DFT results

Formula & Symmetry & Theory & Unscreened free-carrier plasma energy ħω_p [eV] & Lowest of the three principal unscreened plasma energies [eV] & Energy of the lowest plasmon mode [eV] & Localised surface plasmon Q factor (−ε$_{1}$/ε$_{2}$) for 633 nm light & Total solar absorptance of an opaque surface [%] & Visible light transmission (VLT) through a 10 nm film [%] \\
\hline
orthorhombic Sr$_{4}$RhZn$_{3}$ & Pmm2 & r2SCAN meta-GGA & 3.18 & 1.86 & 6.97 & 0.50 & 38 & 40 \\
orthorhombic Au$_{3}$InSb & Cmcm & r2SCAN meta-GGA & 4.81 & 3.38 & 10.51 & 0.36 & 36 & 25 \\